Calculated properties

DFT-r2SCAN predicts that a tellurium-for-gallium substitution in InGaZnO glass (atomic ratio In:Ga:Zn:O = 14.3:14.3:14.3:57.1) (avg. over sites) (remark: the same calculation in HSE06 failed its lab check; a learned potential made the glass; only 3 of 6 sites gave a value) has a charge-state transition level (+/0) referenced to the VBM of 2.73 eV. r2SCAN+rVV10 with HSE06 band edges gives an aluminum-for-zinc substitution in tetragonal ZnMgSe₂ (P4̄m2) (remark: further charges may be stable) a charge-state transition level (+/0) referenced to the VBM of 2.90 eV and a charge-state transition level (+/0) under the CBM of 0.04 eV. r2SCAN with HSE06 band edges predicts that a fluorine-for-oxygen substitution in orthorhombic SnCaO₃ (4c site (0.46, 0.25, 0.6)) has a charge-state transition level (+/0) referenced to the VBM of 4.16 eV and a charge-state transition level (+/0) under the CBM of 0.02 eV. DFT-HSE06 predicts that the tin vacancy in 4H-SnS₂ (P6₃mc) (remark: further charges may be stable) has a charge-state transition level (4+/2+) referenced to the VBM of 0.71 eV and a charge-state transition level (4+/2+) under the CBM of 1.44 eV. DFT-HSE06 gives hydrogen in an interstitial position in tetragonal GaInAg₂Se₄ (I4̄) a charge-state transition level (+/0) referenced to the VBM of 1.17 eV and a charge-state transition level (+/0) under the CBM of 0.01 eV. PBE0 predicts that Ga on Al's site next to interstitial H in α-Al2O3 (R-3c) (remark: some electrons of Ga_Al–H_i(-2) may be the host's own; Ga_Al–H_i(-3) has rearranged away from the named sites; some electrons of Ga_Al–H_i(-3) may be the host's own) has a charge-state transition level (2-/3-) referenced to the VBM of 8.33 eV. DFT-HSE06 predicts that a vanadium-for-magnesium substitution in orthorhombic MgCa₄Si₂N₆ (Fddd) has a charge-state transition level (2+/+) referenced to the VBM of 0.73 eV, a charge-state transition level (2+/+) under the CBM of 2.92 eV, a charge-state transition level (+/0) referenced to the VBM of 1.76 eV, a charge-state transition level (+/0) under the CBM of 1.88 eV, a charge-state transition level (0/-) referenced to the VBM of 2.99 eV and a charge-state transition level (0/-) under the CBM of 0.65 eV. r2SCAN+rVV10 with HSE06 band edges predicts that hydrogen in an interstitial position in monoclinic Bi₃AcS₆ (P2₁/m) has a charge-state transition level (+/-) referenced to the VBM of 1.58 eV and a charge-state transition level (+/-) under the CBM of 0.46 eV. DFT-HSE06 gives In vacancy in CuAu-ordered InAlAs2 (P-4m2) a charge-state transition level (3+/+) referenced to the VBM of 0.40 eV, a charge-state transition level (3+/+) under the CBM of 1.13 eV, a charge-state transition level (+/-) referenced to the VBM of 0.61 eV, a charge-state transition level (+/-) under the CBM of 0.92 eV, a charge-state transition level (-/2-) referenced to the VBM of 0.78 eV and a charge-state transition level (-/2-) under the CBM of 0.75 eV. PBE0 predicts that the complex formed by a germanium-for-indium substitution and a magnesium-for-indium substitution in bixbyite In₂O₃ has a charge-state transition level (+/0) referenced to the VBM of 0.92 eV. r2SCAN+rVV10 with HSE06 band edges predicts that the selenium vacancy in monoclinic Al₂Cu₂Te₃Se (C2) has a charge-state transition level (0/-) referenced to the VBM of 1.29 eV, a charge-state transition level (0/-) under the CBM of 0.75 eV, a charge-state transition level (-/2-) referenced to the VBM of 1.67 eV and a charge-state transition level (-/2-) under the CBM of 0.38 eV. DFT-HSE06 gives a terbium-for-calcium substitution in orthorhombic MgCaBaAsP (Cmc2₁) (remark: further charges may be stable; 4f levels left out) a charge-state transition level (+/0) referenced to the VBM of 1.29 eV and a charge-state transition level (+/0) under the CBM of 0.02 eV. DFT-HSE06 predicts that Zr on Y's site in YF3 (P-3c1) has a charge-state transition level (2-/3-) referenced to the VBM of 8.92 eV and a charge-state transition level (2-/3-) under the CBM of 1.09 eV. DFT-HSE06 predicts that a chromium-for-gallium substitution in triclinic AlGa₇O₁₂ (P1̄) (crystallographic site 2i, (x, y, z) = (0.09, 0.09, 0.7)) has a charge-state transition level (0/-) referenced to the VBM of 4.36 eV and a charge-state transition level (0/-) under the CBM of 0.02 eV. r2SCAN with HSE06 band edges gives Cd vacancy in Na4CdU3N8 (R-3m) (remark: further charges may be stable) a charge-state transition level (3+/2+) referenced to the VBM of 0.54 eV, a charge-state transition level (3+/2+) under the CBM of 1.74 eV, a charge-state transition level (2+/2-) referenced to the VBM of 0.57 eV and a charge-state transition level (2+/2-) under the CBM of 1.70 eV. DD-RSH-CAM predicts that a lithium-for-strontium substitution in monoclinic V₂SnSrO₈ (C2/c) has a charge-state transition level (0/-) referenced to the VBM of 2.43 eV and a charge-state transition level (0/-) under the CBM of 4.46 eV. r2SCAN with HSE06 band edges gives a potassium-for-barium substitution in orthorhombic BaSiN₂ (Cmce) (remark: further charges may be stable) a charge-state transition level (0/-) referenced to the VBM of 0.36 eV and a charge-state transition level (0/-) under the CBM of 3.76 eV. r2SCAN+rVV10 with HSE06 band edges gives a native potassium interstitial in monoclinic K₃BAs₂ (C2/c) a charge-state transition level (+/0) referenced to the VBM of 1.97 eV and a charge-state transition level (+/0) under the CBM of 0.14 eV. r2SCAN with HSE06 band edges predicts that In on Cd's site in HgCd2O3 (R-3m) (remark: further charges may be stable; Its formation energy is below zero at every Fermi level, so either the crystal takes up this defect in bulk, or a competing phase that would limit it isn't listed) has a charge-state transition level (+/0) referenced to the VBM of 1.30 eV and a charge-state transition level (+/0) under the CBM of 0.02 eV. DD-RSH-CAM gives the oxygen vacancy in cubic Mg₆GeO₈ (Fm3̄m) (reduced coordinates (0.23, 0, 0), position 24e) (remark: further charges may be stable) a charge-state transition level (2+/+) referenced to the VBM of 4.41 eV, a charge-state transition level (2+/+) under the CBM of 3.86 eV, a charge-state transition level (+/0) referenced to the VBM of 4.98 eV and a charge-state transition level (+/0) under the CBM of 3.30 eV. r2SCAN+rVV10 with HSE06 band edges gives the tellurium vacancy in rhombohedral Y₂Te₃ (R3̄m) (6c site (0, 0, 0.22)) (remark: further charges may be stable) a charge-state transition level (2+/+) referenced to the VBM of 0.68 eV, a charge-state transition level (2+/+) under the CBM of 0.83 eV, a charge-state transition level (+/0) referenced to the VBM of 1.34 eV and a charge-state transition level (+/0) under the CBM of 0.17 eV. r2SCAN with HSE06 band edges gives a sulfur-for-fluorine substitution in monoclinic ZrF₄ (P2₁/c) (reduced coordinates (0.14, 0.66, 0.52), position 4e) (remark: further charges may be stable) a charge-state transition level (0/-) referenced to the VBM of 5.12 eV and a charge-state transition level (0/-) under the CBM of 2.72 eV. DFT-HSE06 predicts that the complex formed by an arsenic-for-silicon substitution and a beryllium-for-silicon substitution in 4H-SiC (P6₃mc) has a charge-state transition level (0/-) referenced to the VBM of 0.71 eV and a charge-state transition level (0/-) under the CBM of 2.43 eV. DFT-HSE06 gives a chlorine-for-oxygen substitution in orthorhombic SnSrO₃ (Cmcm) (Wyckoff position 8f (0, 0.37, 0.55)) (remark: further charges may be stable) a charge-state transition level (+/0) referenced to the VBM of 4.09 eV and a charge-state transition level (+/0) under the CBM of 0.03 eV.